At the PBE level, orthorhombic GaCuSc (space group Pnma, orthorhombic) shows a unit cell volume of 201.0 Å³, a number of atoms in the cell of 12 and a volume per atom of 16.75 Å³.
At the PET-OMat-S (machine-learned potential) level, orthorhombic AlMo5Nb6 (space group Immm, orthorhombic) shows a unit cell volume (Z = 2) of 407.0 Å³ and a volume per atom of 16.96 Å³.
According to SevenNet-0 (machine-learned potential), trigonal Pd12TiSc3 (space group P-3m1, trigonal) has a unit cell volume (16 atoms) of 255.0 Å³ and a volume per atom of 15.94 Å³.
According to PBE, L21 SnCuRh2 has a unit cell volume (16 atoms) of 240.2 Å³ and a volume per atom of 15.01 Å³.
At the r2SCAN+D3(BJ) level, trigonal Pt3Ti2S4Se6 (space group P3m1, trigonal) shows a unit cell volume of 311.2 Å³, a number of atoms in the cell of 15 and a volume per atom of 20.75 Å³.
At the PBE level, orthorhombic V2SiGe (space group Pmmm, orthorhombic) shows a unit cell volume of 55.35 Å³ and a number of formula units Z of 1.
According to vdW-DF-cx, RhBi3 (space group Pnma) has a unit cell volume (Z = 4) of 424.2 Å³.
At the BEEF-vdW level, tetragonal CoHf2 (space group I4/mcm, tetragonal) shows a unit cell volume of 216.4 Å³ and a number of atoms in the cell of 12.
According to PBEsol, orthorhombic RuB2 (ruthenium diboride) (space group Pmmn, orthorhombic) has a unit cell volume of 53.07 Å³ and a number of atoms in the cell of 6.
According to SevenNet-0 (machine-learned potential), cubic PbO (plumbous oxide) (space group Fm-3m, cubic) has a unit cell volume (Z = 4) of 146.8 Å³ and a volume per atom of 18.35 Å³.
According to HSE06, WSe3O12 (space group C2) has a unit cell volume of 305.0 Å³ and a number of atoms in the cell of 32.
At the HSE06 level, orthorhombic GaAlBaPo4 (space group I222, orthorhombic) shows a unit cell volume of 534.4 Å³ and a number of atoms in the cell of 14.
At the MS2 level, CrB-type NiZr shows a unit cell volume (Z = 4) of 130.9 Å³.
According to r2SCAN, BaCaMg4Sb2Bi2 (space group Cm) has a unit cell volume (20 atoms) of 629.6 Å³.
According to HSEsol, MnCo2Ga3 (space group P4/mmm) (remark: doubtful: the cell isn't fully relaxed) has a unit cell volume of 73.69 Å³, a number of atoms in the cell of 6 and a volume per atom of 12.28 Å³.
According to MACE-MPA-0 (machine-learned potential), orthorhombic CuNiZr4 (space group Cmmm, orthorhombic) has a unit cell volume of 229.6 Å³ and a number of atoms in the cell of 12.
At the MACE-MPA-0 (machine-learned potential) level, monoclinic Ni5Ir (space group C2/m, monoclinic) shows a unit cell volume (Z = 2) of 139.6 Å³ and a volume per atom of 11.64 Å³.
At the HSE06+D3 level, trigonal Pt2TiS3Se3 (space group P3m1, trigonal) shows a unit cell volume (Z = 1) of 186.5 Å³.
At the MACE-MPA-0 (machine-learned potential) level, tetragonal NiIrBaSi2 (space group I-4m2, tetragonal) shows a unit cell volume (10 atoms) of 204.7 Å³.
According to PET-OMAD-S (machine-learned potential), orthorhombic Au2ZrMg3 (space group Pmc2_1, orthorhombic) (remark: doubtful: it relaxed to a cell whose proportions differ from the given one's by over 8%) has a unit cell volume (Z = 2) of 230.5 Å³.
At the r2SCAN+D3(BJ) level, cubic SiCl4 (silicon(IV) chloride) (space group I-43m, cubic) (remark: doubtful: two programs disagree under rev-vdW-DF2) shows a unit cell volume of 323.6 Å³ and a number of formula units Z of 2.
According to AM05, rhombohedral PdMgSrBa (space group R3m, rhombohedral) has a unit cell volume (hexagonal axes) of 436.1 Å³ and a number of atoms in the cell of 12.
At the r2SCAN level, tetragonal Ga2Ir5Hf (space group I4/mmm, tetragonal) shows a unit cell volume of 233.4 Å³ and a number of formula units Z of 2.
According to PET-OMAD-S (machine-learned potential), tetragonal BaCa4Te5 (space group I4/mmm, tetragonal) has a unit cell volume of 673.5 Å³ and a number of formula units Z of 2.